Computed values

With r2SCAN, quasi-harmonic to first order, we obtain for rhombohedral YOF (space group R-3m) a thermal expansion coefficient along the c axis at 300 K calculated with r2SCAN of 15.8 10⁻⁶/K.